Calculated properties

Crystal, Space group, Method, Result
NbSi4C3Ge2, P3m1, GFN1-xTB (tight binding), unit cell volume 145.6 Å³; number of atoms in the cell 10
Ca3P2O8, C2/m, r²SCAN, cell volume (Z = 2) 296.0 Å³; volume per atom 11.38 Å³
ZrNbRe2 intermetallic, Fm-3m, r²SCAN, unit-cell volume 271.2 Å³; number of atoms in the cell 16
tungsten titanium oxide WTiO4, Cmmm, GGA-PBE, cell volume V 132.8 Å³; number of atoms in the cell 12; volume per atom 11.07 Å³
cadmium mercury telluride CdHg6Te7, R3m, PET-OMAD-S (machine-learned potential), "unit cell volume (hexagonal axes, Z = 3) 1453 Å³"
vanadium oxide V3O5, Cm, r²SCAN+U, volume of the unit cell 359.4 Å³; number of formula units Z 4; volume per atom 11.23 Å³
Na3WO4Cl, P4/nmm, vdW-DF3-opt2, volume of the conventional unit cell 297.4 Å³; number of formula units Z 2; volume per atom 16.52 Å³
ordered InP0.5As0.5, P3m1, GFN1-xTB (tight binding), unit cell volume (4 atoms) 109.0 Å³
MnFeCo4Ga2 intermetallic, P4/mmm, r²SCAN, volume of the conventional unit cell 91.65 Å³; number of atoms in the cell 8
ordered BeMg0.5Hg0.5Se2, I-4, WC, unit-cell volume (16 atoms) 345.0 Å³; volume per atom 21.56 Å³
Ca3MgGa16, Pm, SevenNet-l3i5 (machine-learned potential), cell volume 413.6 Å³; number of atoms in the cell 20
barium neptunium molybdenum oxide Ba2NpMoO6, I4/m, r²SCAN, volume of the conventional unit cell (Z = 2) 304.4 Å³; volume per atom 15.22 Å³